Computed values

Within evGW0@r²SCAN, wurtzite ZnSe (-2.25% uniaxial strain along [1-100], other dimensions held) is found to have a calculated Eg (direct) of 2.762 eV. When unstrained ZnSe (wurtzite, P63mc) is measured, the band gap is 2.8 eV (300 K, direct). Within B3LYP, As₂Se₃ (C2/m, #12) (at 3 GPa) is found to have a calculated Eg (direct) of 1.408 eV. In the lab, As2Se3 (phase not stated) at ambient pressure shows a smallest direct gap of 2.0 eV (single crystal, 300 K, optical absorption). Within SCAN+rVV10, o-HfO₂ (Pca2₁, #29) (+2% biaxial strain in the (100) plane, other dimensions held) is found to have a calculated Eg (direct) of 5.057 eV. When unstrained HfO2 (phase not stated) is measured, the smallest direct gap is 5.9 eV. Within optPBE-vdW, BeGeSb₂ (I4̄2d, #122) (remark: doubtful: the gap is so narrow that the bands may be crossed or inverted) is found to have a calculated Eg (direct) of 0.433 eV.